formula & symmetry & case & method & peak relaxation-time-normalized power factor at 300 K [×10¹⁰ W/(m K² s)] & peak relaxation-time-normalized power factor at 600 K [×10¹⁰ W/(m K² s)] & peak relaxation-time-normalized power factor at 900 K [×10¹⁰ W/(m K² s)] \\
\hline
MoO2F2 & Cmcm & electrons & r2SCAN + spin-orbit coupling & 14 & 33 & 57 \\